Simulation summary

F6 K2 Sn1 (Fm3̄m)
functional: DFT (LDA)
volume of the conventional unit cell: 538.0 Å³
number of atoms in the cell: 36

Ba1 Br8 Ir1 Li2 (P2/m)
functional: r²SCAN+rVV10
volume of the conventional unit cell: 332.5 Å³
number of atoms in the cell: 12
volume per atom: 27.71 Å³

As1 Ge4 P3 Se4 (P1)
functional: HSE06+D3(BJ)
volume of the conventional unit cell (Z = 1): 266.7 Å³

Ag1 Au2 Sn1 (Cmcm)
functional: DFT-PBEsol
volume of the conventional unit cell: 297.7 Å³
number of atoms in the cell: 16

SbInO3 (Pnma)
functional: DFT-r2SCAN
volume of the conventional unit cell: 269.5 Å³
number of formula units Z: 4
volume per atom: 13.48 Å³

Co1 Sb1 Te1 (P2₁/c)
functional: DFT-r2SCAN
volume of the conventional unit cell: 251.0 Å³
number of atoms in the cell: 12

CaPtCuSi2 (I-4m2)
functional: DFT-PBEsol
volume of the conventional unit cell: 164.7 Å³
number of atoms in the cell: 10

Ag1 Ba1 Sn6 (P4/mmm)
functional: SOGGA
volume of the conventional unit cell (Z = 1): 231.0 Å³